First-principles data

r2SCAN predicts that ScMnB4 in P6/mmm, no. 191 has a mean Bader basin volume (Sc) of 9.2 Å³, a mean Bader basin volume (Mn) of 8.7 Å³ and a mean Bader basin volume (B) of 8.8 Å³.
r2SCAN+U predicts that graftonite-type Fe3(PO4)2 has a mean Bader basin volume (Fe) of 11.0 Å³, a mean Bader basin volume (P) of 2.7 Å³ and a mean Bader basin volume (O) of 14.1 Å³.
r2SCAN predicts that NaCu3MnS4 in P-43m, no. 215 has a mean Bader basin volume (Na) of 9.4 Å³, a mean Bader basin volume (Cu) of 14.5 Å³, a mean Bader basin volume (Mn) of 10.2 Å³ and a mean Bader basin volume (S) of 27.5 Å³.
r2SCAN predicts that Ti5SnSb2 in I4/mcm has a mean Bader basin volume (Ti) of 13.0 Å³, a mean Bader basin volume (Sn) of 26.0 Å³ and a mean Bader basin volume (Sb) of 29.1 Å³.
r2SCAN predicts that LaZnIn5 in P4/mmm, no. 123 has a mean Bader basin volume (La) of 23.6 Å³, a mean Bader basin volume (Zn) of 17.8 Å³ and a mean Bader basin volume (In) of 27.7 Å³.
r2SCAN predicts that HgAt2O6 in P21, no. 4 has a mean Bader basin volume (Hg) of 18.4 Å³, a mean Bader basin volume (At) of 16.1 Å³ and a mean Bader basin volume (O) of 14.5 Å³.
r2SCAN predicts that Sc4PN2 in Cmcm, no. 63 has a mean Bader basin volume (Sc) of 10.8 Å³, a mean Bader basin volume (P) of 26.9 Å³ and a mean Bader basin volume (N) of 15.3 Å³.
r2SCAN gives Ti5Nb5Sn6 in Amm2, no. 38 a mean Bader basin volume (Ti) of 12.0 Å³, a mean Bader basin volume (Nb) of 19.1 Å³ and a mean Bader basin volume (Sn) of 25.1 Å³.
r2SCAN gives La3Nb2P2N4 in I4/mmm, no. 139 a mean Bader basin volume (La) of 19.3 Å³, a mean Bader basin volume (Nb) of 12.6 Å³, a mean Bader basin volume (P) of 26.9 Å³ and a mean Bader basin volume (N) of 13.6 Å³.
r2SCAN predicts that ScPd2Ag in P4/mmm, no. 123 has a mean Bader basin volume (Sc) of 10.2 Å³, a mean Bader basin volume (Pd) of 18.8 Å³ and a mean Bader basin volume (Ag) of 17.3 Å³.
r2SCAN predicts that HfFeGe in Pnma, no. 62 has a mean Bader basin volume (Hf) of 14.2 Å³, a mean Bader basin volume (Fe) of 13.6 Å³ and a mean Bader basin volume (Ge) of 19.4 Å³.
r2SCAN gives TaMnNi in Imma, no. 74 a mean Bader basin volume (Ta) of 15.4 Å³, a mean Bader basin volume (Mn) of 11.9 Å³ and a mean Bader basin volume (Ni) of 13.0 Å³.
r2SCAN gives Ti3MoAs4 in P-3m1, no. 164 a mean Bader basin volume (Ti) of 10.3 Å³, a mean Bader basin volume (Mo) of 15.4 Å³ and a mean Bader basin volume (As) of 22.9 Å³.
r2SCAN gives SmMo6Se8 in R-3 a mean Bader basin volume (Sm) of 19.2 Å³, a mean Bader basin volume (Mo) of 14.2 Å³ and a mean Bader basin volume (Se) of 26.0 Å³.
r2SCAN+U gives Ca2HfWO6 in P21/c, no. 14 a mean Bader basin volume (Ca) of 11.6 Å³, a mean Bader basin volume (Hf) of 9.8 Å³, a mean Bader basin volume (W) of 11.0 Å³ and a mean Bader basin volume (O) of 13.3 Å³.
r2SCAN+rVV10 predicts that C9H11MnN9O2 in C2/c, no. 15 has a mean Bader basin volume (Mn) of 10.3 Å³, a mean Bader basin volume (C) of 9.1 Å³, a mean Bader basin volume (O) of 17.3 Å³, a mean Bader basin volume (N) of 12.7 Å³ and a mean Bader basin volume (H) of 5.6 Å³.
r2SCAN+rVV10 predicts that Ba4IrAuI2 in P2/m has a mean Bader basin volume (Ba) of 30.0 Å³, a mean Bader basin volume (Ir) of 41.4 Å³, a mean Bader basin volume (Au) of 42.8 Å³ and a mean Bader basin volume (I) of 52.3 Å³.
r2SCAN predicts that K2ReN3 in Cmcm, no. 63 has a mean Bader basin volume (K) of 21.7 Å³, a mean Bader basin volume (Re) of 14.0 Å³ and a mean Bader basin volume (N) of 21.2 Å³.
r2SCAN gives Ti2Cu2Zn in I4/mmm a mean Bader basin volume (Ti) of 12.7 Å³, a mean Bader basin volume (Cu) of 15.4 Å³ and a mean Bader basin volume (Zn) of 13.0 Å³.
r2SCAN gives Ti5FeRh4 in P4/mmm, no. 123 a mean Bader basin volume (Ti) of 9.7 Å³, a mean Bader basin volume (Fe) of 16.2 Å³ and a mean Bader basin volume (Rh) of 20.0 Å³.
r2SCAN+rVV10 gives Sr6RhIr in Amm2, no. 38 a mean Bader basin volume (Sr) of 31.0 Å³, a mean Bader basin volume (Rh) of 51.9 Å³ and a mean Bader basin volume (Ir) of 51.8 Å³.
r2SCAN gives AgGeS2 in Pmn21 a mean Bader basin volume (Ag) of 21.4 Å³, a mean Bader basin volume (Ge) of 16.3 Å³ and a mean Bader basin volume (S) of 24.7 Å³.
r2SCAN predicts that La3RhGa2 in Pnma, no. 62 has a mean Bader basin volume (La) of 26.6 Å³, a mean Bader basin volume (Rh) of 24.4 Å³ and a mean Bader basin volume (Ga) of 30.0 Å³.
r2SCAN gives V3Mn in Cmcm a mean Bader basin volume (V) of 12.3 Å³ and a mean Bader basin volume (Mn) of 14.5 Å³.